Within r2SCAN+rVV10 with HSE06 band edges, Bi on In's site in Ba2BiInS5 (Cmc21) (remark: further charges may be stable) is found to have a unpaired electrons (charge +1) of 1 and a unpaired electrons (charge 0) of 0.00.
Within r2SCAN with HSE06 band edges, Fe_Hf in Cu2HfSe3 (C2/m, monoclinic) (remark: further charges may be stable) is found to have a unpaired electrons (charge -1) of 5.
O_i in Ge(SeO3)2 (Pa-3, cubic) was studied in r2SCAN with HSE06 band edges, where its unpaired electrons (charge +1) equals 1, its unpaired electrons (charge 0) equals 0.00 and its unpaired electrons (charge -2) equals 0.00.
Within r2SCAN with HSE06 band edges, Si_N in magnesium carbodiimide (R-3m, rhombohedral) (remark: further charges may be stable) is found to have a unpaired electrons (charge +3) of 0.00, a unpaired electrons (charge +1) of 0.00, a unpaired electrons (charge 0) of 1 and a unpaired electrons (charge -1) of 0.00.